Calculated properties

* MnThN3 (Pm-3m): r2SCAN unit-cell volume (Z = 1) 55.65 Å³
* Cu2ThSe3 (Cmc21): r²SCAN+rVV10 unit-cell volume 496.3 Å³, number of atoms in the cell 24